DFT results

* TiAuIn (F-43m, no. 216): PET-OMAD-S (machine-learned potential) cell volume V 244.0 Å³, number of formula units Z 4, volume per atom 20.33 Å³
* NaAsS2 (P21/c): r²SCAN+D3 cell volume V 360.3 Å³, number of atoms in the cell 16
* InGaAlAs3 (P3m1, no. 156): SevenNet-l3i5 (machine-learned potential) cell volume V (Z = 1) 154.2 Å³, volume per atom 25.70 Å³
* YB2C2 (P4/mbm, no. 127): r2SCAN cell volume V (10 atoms) 101.9 Å³
* hcp palladium: PET-OMat-S (machine-learned potential) cell volume V (2 atoms) 30.77 Å³
* Li3Ta2NbCo3Al3 (Imm2, no. 44): PBEsol cell volume V 306.2 Å³, number of formula units Z 2
* BaSrBiSbO6 (Cm, no. 8): r²SCAN+D3(BJ)-ATM cell volume V 302.9 Å³, number of atoms in the cell 20
* CoCuO4 (Amm2, no. 38): LDA cell volume V 102.6 Å³, number of atoms in the cell 12
* AsNS2F6 (C2/m, no. 12): rVV10 cell volume V 311.5 Å³, number of formula units Z 2
* La2Au6Si (P-3m1, no. 164): optB88-vdW cell volume V (9 atoms) 193.1 Å³
* Mg3CdS3Se (Pmmm, no. 47): MACE-MPA-0 (machine-learned potential) cell volume V 155.0 Å³, number of formula units Z 1
* Ag2BaSnSe4 (I222, no. 23): PBE cell volume V (16 atoms) 470.9 Å³
* PbSn (R-3m): MACE-MPA-0 (machine-learned potential) cell volume V (hexagonal axes) 179.1 Å³, number of formula units Z 3, volume per atom 29.85 Å³
* TbBe2H2 (P-3m1): PBE cell volume V (Z = 1) 52.35 Å³, volume per atom 10.47 Å³
* Cr3MnAl2 (P4mm): PBEsol cell volume V 71.62 Å³, number of formula units Z 1
* Cu11Mg4O15 (Pmm2): r²SCAN+U cell volume V (Z = 2) 595.8 Å³, volume per atom 9.930 Å³